Calculated properties

Fe₇Ga (I4/mmm, #139) was studied in r²SCAN, where its second-order elastic constant C13 equals 136.3 GPa, its second-order elastic constant C33 equals 220.8 GPa, its second-order elastic constant C44 equals 99.75 GPa, its maximum spin magnetic moment on a single atom equals 2.710 Bohr magnetons, its VRH Poisson's ratio equals 0.345 and its v_L (polycrystal) equals 5.530 km s⁻¹.
Within G0W0 from r2SCAN, Ni4Ga3Si (R3) is found to have an excited-electron lifetime at 2 eV from one-shot GW of 10.3 fs, a hot-electron inelastic mean free path at 2 eV calculated with G0W0 of 6.1 nm, a hot-electron inelastic mean free path at 5 eV calculated with G0W0 of 2.72 nm, an inelastic lifetime τ of 2 eV holes in the G0W0 approximation of 10.2 fs and a hot-hole inelastic mean free path λ_h at 2 eV from one-shot GW of 0.8 nm.